DFT results

Within DFT-PBE, Ni2Cu5 (C2/m) is found to have a volume of the unit cell of 163.1 Å³ and a number of formula units Z of 2.
Ta4Al2CN (P312) was studied in DFT-PBEsol, where its unit-cell volume (Z = 3) equals 334.4 Å³ and its volume per atom equals 13.93 Å³.
Within r2SCAN+D3(BJ), Ti<sub>3</sub>GeO<sub>8</sub> (Pmmm, No. 47) is found to have a volume of the conventional unit cell of 120.9 Å³ and a number of formula units Z of 1.
Sc<sub>2</sub>TaCo (Imm2, No. 44) was studied in DFT (LDA), where its conventional cell volume (8 atoms) equals 136.0 Å³.